DFT results

monoclinic K3Sn(HF2)F6 (C2/c, monoclinic) by r2SCAN → strongest infrared line 1551 cm-1, strongest infrared line's intensity 3702 km/mol, total infrared intensity 5896 km/mol, highest polar longitudinal frequency 1698 cm-1
La8RuGa2 (C2/m) by r2SCAN → states at the Fermi level per eV per atom of its element (La 5d) 0.74, states at the Fermi level per eV per atom of its element (La 4f) 0.093, states at the Fermi level per eV per atom of its element (Ru 4d) 0.41, states at the Fermi level per eV per atom of its element (Ga 4s) 0.015, states at the Fermi level per eV per atom of its element (Ga 4p) 0.16
orthorhombic Sc2Mo3O12, O self-interstitial (O_i), growth conditions most conducive to defect formation by r²SCAN with HSE06 band edges → formation energy with Fermi level at valence band top (charge 0) 2.40 eV, formation energy with Fermi level at valence band top (charge -1) 5.68 eV, formation energy with Fermi level at valence band top (charge -2) 8.83 eV
monoclinic Na2Mn2TiSe6 (C2/m, monoclinic) by r2SCAN → Curie Weiss temperature 62 K
trigonal As2Te (P-3m1, trigonal) by r²SCAN+rVV10 → mean Bader charge (As) 0.05 e, mean Bader charge (Te) -0.10 e
orthorhombic BaMn2N3 (Cmcm, orthorhombic) by r2SCAN → formation energy -0.60 eV per atom
monoclinic Cu2HgGeTe3S (Cm, monoclinic), (110)-oriented surface by r²SCAN+rVV10 → surface energy 0.48 J/m²
rhombohedral Fe3CoS6 (R-3, rhombohedral) by PBEsol+SOC → density of states within about 0.2 eV of the Fermi level 0.960 states/eV per atom, largest spin moment on one atom 0.799 μB, largest orbital moment on one atom, in size 0.080 μB